First-principles data

Crystal	Symmetry	Theory	Result
magnesium niobium iridium antimonide MgNb$_{2}$Ir$_{3}$Sb$_{3}$	Cc	r²SCAN	Mg-site V$_{zz}$ -0.33 ×10²¹ V/m²; asymmetry parameter of the electric field gradient at Mg 0.54; size of the Mg NMR quadrupolar coupling C$_{Q}$ 1.61 MHz; highest-frequency Mg NQR line 0.458 MHz
Pd-Pt-Cu compound PdPtCu$_{2}$	Cmmm	r²SCAN	Pd-site V$_{zz}$ 1.03 ×10²¹ V/m²; size of the Pd NMR quadrupolar coupling C$_{Q}$ 16.4 MHz; highest-frequency Pd NQR line 4.71 MHz; Cu-site V$_{zz}$ -0.83 ×10²¹ V/m²; asymmetry parameter of the electric field gradient at Cu 0.39
Ca-La-Rh compound CaLaRh$_{2}$	P4/mmm	r²SCAN	Ca-site V$_{zz}$ -2.77 ×10²¹ V/m²; asymmetry parameter of the electric field gradient at Ca 0.00; size of the Ca NMR quadrupolar coupling C$_{Q}$ 2.73 MHz; highest-frequency Ca NQR line 0.585 MHz; La-site V$_{zz}$ 0.98 ×10²¹ V/m²; asymmetry parameter of the electric field gradient at La 0.00
Ta2Mn3Sn	P63/mmc	r²SCAN	Ta-site V$_{zz}$ 8.70 ×10²¹ V/m²; asymmetry parameter of the electric field gradient at Ta 0.95; size of the Ta NMR quadrupolar coupling C$_{Q}$ 667 MHz; highest-frequency Ta NQR line 129 MHz; Mn-site V$_{zz}$ 2.57 ×10²¹ V/m²; asymmetry parameter of the electric field gradient at Mn 0.35
thallium actinium neptunium selenide Tl$_{2}$AcNpSe$_{4}$	P2/m	r2SCAN+rVV10	Ac-site V$_{zz}$ 11.0 ×10²¹ V/m²; asymmetry parameter of the electric field gradient at Ac 0.55
Ca-Ni-Ga compound Ca$_{3}$Ni$_{2}$Ga$_{3}$	Cmcm	r²SCAN	Ni-site V$_{zz}$ -0.64 ×10²¹ V/m²; asymmetry parameter of the electric field gradient at Ni 0.43; size of the Ni NMR quadrupolar coupling C$_{Q}$ 2.51 MHz; highest-frequency Ni NQR line 1.30 MHz
K6Na3AlSb4	P63/mmc	r2SCAN+rVV10	K-site V$_{zz}$ 1.42 ×10²¹ V/m²; asymmetry parameter of the electric field gradient at K 0.06; size of the K NMR quadrupolar coupling C$_{Q}$ 2.08 MHz; highest-frequency K NQR line 1.04 MHz; Na-site V$_{zz}$ -0.46 ×10²¹ V/m²; asymmetry parameter of the electric field gradient at Na 0.81
Ag3Au4Sn	I4/mmm	r²SCAN	Sn-site V$_{zz}$ 2.90 ×10²¹ V/m²; asymmetry parameter of the electric field gradient at Sn 0.00
Sr4IrGe	C2/c	r²SCAN	Ge-site V$_{zz}$ 8.06 ×10²¹ V/m²; asymmetry parameter of the electric field gradient at Ge 0.30; size of the Ge NMR quadrupolar coupling C$_{Q}$ 38.2 MHz; highest-frequency Ge NQR line 6.32 MHz
Sr-La-Pt compound SrLa$_{4}$Pt$_{4}$	I4/m	r²SCAN	Sr-site V$_{zz}$ 7.81 ×10²¹ V/m²; asymmetry parameter of the electric field gradient at Sr 0.00; size of the Sr NMR quadrupolar coupling C$_{Q}$ 57.6 MHz; highest-frequency Sr NQR line 9.60 MHz; La-site V$_{zz}$ 5.26 ×10²¹ V/m²; asymmetry parameter of the electric field gradient at La 0.09
Mg-In-Ga compound Mg$_{3}$In$_{4}$Ga	I4/mmm	r²SCAN	In-site V$_{zz}$ 3.05 ×10²¹ V/m²; asymmetry parameter of the electric field gradient at In 0.66; size of the In NMR quadrupolar coupling C$_{Q}$ 56.9 MHz; highest-frequency In NQR line 9.14 MHz; Ga-site V$_{zz}$ 1.50 ×10²¹ V/m²; asymmetry parameter of the electric field gradient at Ga 0.01
Rb2SeO3	P321	r²SCAN	Se-site V$_{zz}$ -32.4 ×10²¹ V/m²; asymmetry parameter of the electric field gradient at Se 0.00; O-site V$_{zz}$ 13.4 ×10²¹ V/m²; asymmetry parameter of the electric field gradient at O 0.09; size of the O NMR quadrupolar coupling C$_{Q}$ 8.30 MHz; highest-frequency O NQR line 2.48 MHz
barium yttrium iron oxide Ba$_{6}$Y$_{2}$Fe$_{4}$O$_{15}$	P2/c	r2SCAN+U	Y-site V$_{zz}$ -5.08 ×10²¹ V/m²; asymmetry parameter of the electric field gradient at Y 0.56
Zr-Rh-Pt compound ZrRh$_{4}$Pt$_{7}$	P$\bar{1}$	r²SCAN	Zr-site V$_{zz}$ 2.23 ×10²¹ V/m²; asymmetry parameter of the electric field gradient at Zr 0.97; size of the Zr NMR quadrupolar coupling C$_{Q}$ 9.48 MHz; highest-frequency Zr NQR line 2.52 MHz
In$_{2}$SiF$_{6}$	P$\bar{3}$m1	r²SCAN	F-site V$_{zz}$ 11.0 ×10²¹ V/m²; asymmetry parameter of the electric field gradient at F 0.17
Sr2RhAl3	P63/mmc	r²SCAN	Al-site V$_{zz}$ -2.14 ×10²¹ V/m²; asymmetry parameter of the electric field gradient at Al 0.17; size of the Al NMR quadrupolar coupling C$_{Q}$ 7.59 MHz; highest-frequency Al NQR line 2.26 MHz
orthorhombic Zr2AcLiN4	Cmcm, no. 63	r²SCAN	Li-site V$_{zz}$ 0.065 ×10²¹ V/m²; asymmetry parameter of the electric field gradient at Li 0.99; size of the Li NMR quadrupolar coupling C$_{Q}$ 0.063 MHz; highest-frequency Li NQR line 0.036 MHz; Ac-site V$_{zz}$ -22.1 ×10²¹ V/m²; asymmetry parameter of the electric field gradient at Ac 0.46
barium silver bismuth chloride BaAgBiCl$_{6}$	P$\bar{3}$1c	r2SCAN+rVV10	Ag-site V$_{zz}$ 1.97 ×10²¹ V/m²; asymmetry parameter of the electric field gradient at Ag 0.00; Ba-site V$_{zz}$ 6.57 ×10²¹ V/m²; asymmetry parameter of the electric field gradient at Ba 0.00; size of the Ba NMR quadrupolar coupling C$_{Q}$ 37.5 MHz; highest-frequency Ba NQR line 18.8 MHz
yttrium copper gallium silicide Y$_{3}$CuGa$_{3}$Si$_{2}$	P$\bar{6}$2m	r²SCAN	Y-site V$_{zz}$ 3.23 ×10²¹ V/m²; asymmetry parameter of the electric field gradient at Y 0.57; Cu-site V$_{zz}$ -2.00 ×10²¹ V/m²; asymmetry parameter of the electric field gradient at Cu 0.00; size of the Cu NMR quadrupolar coupling C$_{Q}$ 10.6 MHz; highest-frequency Cu NQR line 5.32 MHz
scandium molybdenum boride ScMoB$_{4}$	P6/mmm	r²SCAN	Sc-site V$_{zz}$ 2.02 ×10²¹ V/m²; asymmetry parameter of the electric field gradient at Sc 0.00; size of the Sc NMR quadrupolar coupling C$_{Q}$ 10.7 MHz; highest-frequency Sc NQR line 2.30 MHz; Mo-site V$_{zz}$ -2.09 ×10²¹ V/m²; asymmetry parameter of the electric field gradient at Mo 0.00
strontium magnesium tungsten oxide Sr$_{2}$MgWO$_{6}$	P2$_{1}$/c	r²SCAN	Sr-site V$_{zz}$ -2.55 ×10²¹ V/m²; asymmetry parameter of the electric field gradient at Sr 0.10; size of the Sr NMR quadrupolar coupling C$_{Q}$ 18.8 MHz; highest-frequency Sr NQR line 3.13 MHz; Mg-site V$_{zz}$ 0.092 ×10²¹ V/m²; asymmetry parameter of the electric field gradient at Mg 0.63
Y-Rh-Ir compound YRh$_{2}$Ir$_{3}$	P6/mmm	r²SCAN	Y-site V$_{zz}$ 7.29 ×10²¹ V/m²; asymmetry parameter of the electric field gradient at Y 0.00; asymmetry parameter of the electric field gradient at Rh 0.00
ordered Ba$_{0.5}$Ca$_{0.5}$PdP	P$\bar{3}$m1	r²SCAN	Ba-site V$_{zz}$ -11.3 ×10²¹ V/m²; asymmetry parameter of the electric field gradient at Ba 0.00; size of the Ba NMR quadrupolar coupling C$_{Q}$ 64.6 MHz; highest-frequency Ba NQR line 32.3 MHz; Ca-site V$_{zz}$ -0.74 ×10²¹ V/m²; asymmetry parameter of the electric field gradient at Ca 0.00
Ag$_{3}$TaBr$_{2}$Cl$_{6}$	C2/m	r2SCAN+rVV10	Ta-site V$_{zz}$ -5.09 ×10²¹ V/m²; asymmetry parameter of the electric field gradient at Ta 0.51; size of the Ta NMR quadrupolar coupling C$_{Q}$ 390 MHz; highest-frequency Ta NQR line 81.4 MHz; Br-site V$_{zz}$ -19.8 ×10²¹ V/m²; asymmetry parameter of the electric field gradient at Br 0.83